Calculated properties

With DFT-r2SCAN, we obtain for Ti (Fm-3m) a conventional cell volume (4 atoms) of 69.84 Å³.

With r2SCAN+U, we obtain for CdMn₃O₄ (I-42m) a unit cell volume of 224.0 Å³ and a number of atoms in the cell of 16.

Calculations on Cd₆S₃SeTe₂ (C2/m) with PET-OMat-S (machine-learned potential) yield a conventional cell volume (24 atoms) of 576.7 Å³.

Calculations on AuIn₂ (P4/nmm) with DFT-PBEsol yield a unit cell volume of 134.0 Å³, a number of atoms in the cell of 6 and a volume per atom of 22.34 Å³.

With PET-MAD-S 1.6 (machine-learned potential), we obtain for Sr₄Ca₆Pd₃Ir (P1) a unit-cell volume of 444.0 Å³, a number of atoms in the cell of 14 and a volume per atom of 31.71 Å³.

Calculations on PtIrGeSi (Pm) with DFT-PBEsol yield a volume of the conventional unit cell (8 atoms) of 121.0 Å³ and a volume per atom of 15.13 Å³.

Calculations on B2 NiAl (Pm-3m) with DFT (LDA) yield a unit cell volume (2 atoms) of 22.49 Å³.

Calculations on L12 ScAl₃ with DFT-PBE yield a unit-cell volume (Z = 1) of 69.25 Å³.

Calculations on ordered PbS₀.₅Se₀.₂₅Te₀.₂₅ (C2/m) with DFT-r2SCAN yield a cell volume V (16 atoms) of 468.2 Å³.

Calculations on NaCdPuCl6 (P-31c) with r2SCAN+rVV10 yield a volume of the conventional unit cell (Z = 2) of 483.7 Å³.

With DFT-r2SCAN, we obtain for InGaNSb (P3m1) a volume of the conventional unit cell (Z = 1) of 86.82 Å³.

With r2SCAN0, we obtain for MgGaF₅ (C222₁) a volume of the unit cell (Z = 4) of 301.6 Å³.

With DFT-r2SCAN, we obtain for CdZn₃O₄ (Cmcm) a unit cell volume of 427.8 Å³ and a number of formula units Z of 4.

Calculations on NbSi₂ (Cmcm) with DFT (LDA) yield a unit cell volume of 174.5 Å³ and a number of atoms in the cell of 12.

Calculations on HfRhSi (Pnma) with DFT-r2SCAN yield a unit cell volume of 187.4 Å³ and a number of atoms in the cell of 12.

Calculations on ordered SbOBr₀.₅I₀.₅ (P4mm) with PBE+D3 yield a unit cell volume (6 atoms) of 132.7 Å³ and a volume per atom of 22.12 Å³.

Calculations on Ba₂GaSbO₆ (Fm-3m) with DFT-r2SCAN yield a conventional cell volume of 523.6 Å³ and a number of formula units Z of 4.

Calculations on WNbCSi (Pmm2) with DFT-r2SCAN yield a unit cell volume (4 atoms) of 54.44 Å³ and a volume per atom of 13.61 Å³.

Calculations on GdGaH (Cmcm) with DFT-r2SCAN yield a unit cell volume (Z = 4) of 196.0 Å³.

Calculations on Ga₄In₄As₆BiSb (Pm) with PET-OMAD-S (machine-learned potential) yield a cell volume V (Z = 1) of 435.6 Å³.

With WC, we obtain for NbWO₅ (Amm2) a cell volume of 189.8 Å³, a number of formula units Z of 2 and a volume per atom of 13.56 Å³.

With DFT-PBEsol, we obtain for BaCdSe₂ (P6₃/mmc) a volume of the conventional unit cell (Z = 2) of 222.0 Å³ and a volume per atom of 27.75 Å³.

Calculations on YAuSi (P6₃mc) with DFT-PBE yield a volume of the conventional unit cell (Z = 2) of 124.5 Å³.

With DFT-PBEsol, we obtain for Ca₄BiTe₂Br (I4/mmm) a unit cell volume (Z = 2) of 497.3 Å³.

Calculations on fluorite-type SiO₂ with PBE+D2 yield a cell volume V of 94.56 Å³ and a number of atoms in the cell of 12.

With DFT (LDA), we obtain for HfCuSn (P6₃/mmc) a unit cell volume (Z = 2) of 103.9 Å³.

With SevenNet-0+D3(BJ) (machine-learned potential), we obtain for Na₅HCl₃F (Cm) a cell volume V (20 atoms) of 373.0 Å³.

With SevenNet-l3i5 (machine-learned potential), we obtain for TaCoNi₂ (I4/mmm) a cell volume V (Z = 2) of 99.20 Å³.

With DFT-r2SCAN, we obtain for ZnSeS₂ (Ama2) a unit cell volume (Z = 4) of 373.1 Å³ and a volume per atom of 23.32 Å³.

Calculations on Li4Zn2(CN2)2C (I-4m2) with DFT-r2SCAN yield a unit cell volume of 306.3 Å³ and a number of atoms in the cell of 26.

Calculations on Pd₃Te₄ (R-3m) with r2SCAN+rVV10 yield a volume of the conventional unit cell (hexagonal axes, Z = 3) of 488.5 Å³.

With DFT-PBEsol, we obtain for Ag₂PbSSe₂ (Cmc2₁) a conventional cell volume (Z = 4) of 642.3 Å³.